DFT results

compound & symmetry & method & remark & result \\
\hline
NbVCo₂Ge₂ & Pm, #6 & r2SCAN meta-GGA & - & cell volume V (24 atoms) 346.6 Å³ \\
monoclinic sodium azide & - & r2SCAN meta-GGA & - & cell volume V 114.7 Å³; number of atoms in the cell 8 \\
B11 TiAg & - & r2SCAN meta-GGA & - & cell volume V 68.52 Å³; number of formula units Z 2; volume per atom 17.13 Å³ \\
hexagonal lithium zinc antimonide & P6₃mc, #186 & DFT (PBEsol) & - & cell volume V (Z = 2) 119.0 Å³ \\
AgCuCdSnSeS₃ & P1, #1 & r2SCAN meta-GGA & - & cell volume V 188.7 Å³; number of formula units Z 1 \\
Y4CNS2 & P2/m & PET-OMat-S (machine-learned potential) & - & cell volume V 146.6 Å³; number of atoms in the cell 8; volume per atom 18.32 Å³ \\
Gd₂LuGaO₆ & Cmc2₁, #36 & r2SCAN meta-GGA & - & cell volume V 536.4 Å³; number of formula units Z 4 \\
Ga₅AlSb₆ & C222, #21 & HSE06 hybrid DFT & - & cell volume V (Z = 2) 696.2 Å³ \\
CSiO₄ & Imm2, #44 & DFT (PBEsol) & - & cell volume V (24 atoms) 297.6 Å³ \\
vanadium dioxide (VO₂) & I4/mmm, #139 & DFT (PBEsol) & - & cell volume V 555.1 Å³; number of formula units Z 8 \\
MgZnO2 & Cm & MACE-MPA-0 (machine-learned potential) & - & cell volume V 196.0 Å³; number of formula units Z 4 \\
ZrTiPt & P4/nmm, #129 & PET-OMat-S (machine-learned potential) & - & cell volume V 108.7 Å³; number of formula units Z 2 \\
KNaLiBaInTe3 & P3m1 & r2SCAN meta-GGA & - & cell volume V (Z = 1) 301.4 Å³ \\
CrNiF₆ & R3̄, #148 & DFT (PBEsol) & - & cell volume V (hexagonal axes, Z = 3) 272.5 Å³ \\
AuIn₄Sb & R3̄m, #166 & PET-MAD-S 1.6 (machine-learned potential) & - & cell volume V (hexagonal axes, 18 atoms) 485.9 Å³ \\
Heusler ZrPd2Al & Fm-3m & PET-OMAD-S (machine-learned potential) & - & cell volume V 260.0 Å³; number of formula units Z 4; volume per atom 16.25 Å³ \\
Fe₃CoNi₂Zn₂N₂ & Fmmm, #69 & HSE06 hybrid DFT & - & cell volume V (Z = 4) 447.5 Å³; volume per atom 11.19 Å³ \\
CaCoP2O7 & P-1 & PBE+U & - & cell volume V (Z = 2) 270.2 Å³ \\
Ca3WO6 & P21/c & r2SCAN meta-GGA & - & cell volume V 256.8 Å³; number of atoms in the cell 20 \\
Ca₂MgHgP₄ & I4̄m2, #119 & r2SCAN meta-GGA & - & cell volume V 332.7 Å³; number of atoms in the cell 16 \\
MnFeCo₄Ni₈ & Cm, #8 & MEAM (force field) & - & cell volume V 312.1 Å³; number of formula units Z 2 \\
Sc₅Co₄Ga & P4/mmm, #123 & PET-OMat-S (machine-learned potential) & - & cell volume V 160.2 Å³; number of formula units Z 1 \\
Ga₈Sb₇P & F4̄3m, #216 & r2SCAN+D3(BJ)-ATM & - & cell volume V 1749 Å³; number of formula units Z 4 \\
BaCaGeBi & Pmmm, #47 & HSE06 hybrid DFT & - & cell volume V (Z = 1) 126.6 Å³ \\
GaAlN₂ & Pmc2₁, #26 & HSE06 hybrid DFT & - & cell volume V 86.96 Å³; number of formula units Z 2 \\
hexagonal InGaO₃ & P6₃/mmc, #194 & DFT (PBE) & - & cell volume V 122.1 Å³; number of formula units Z 2 \\
KBe₂BO₃F₂ & R32, #155 & DFT (PBEsol) & - & cell volume V (hexagonal axes, Z = 3) 319.9 Å³ \\
BaTiN₂ & Cmce, #64 & r2SCAN meta-GGA & - & cell volume V (32 atoms) 569.9 Å³ \\
Pd2Cu & P-3m1 & r2SCAN meta-GGA & - & cell volume V 41.76 Å³; number of atoms in the cell 3; volume per atom 13.92 Å³ \\
HfSSe & C2/m & PBE+D3(BJ) & - & cell volume V 276.3 Å³; number of atoms in the cell 12; volume per atom 23.03 Å³ \\
BaSrZr₂O₆ & Amm2, #38 & rigid-ion Morse (force field) & doubtful & cell volume V (20 atoms) 291.4 Å³; volume per atom 14.57 Å³ \\
Ni5SiSe2 & I4/mmm & r2SCAN+D3(BJ) & - & cell volume V 219.9 Å³; number of formula units Z 2; volume per atom 13.75 Å³ \\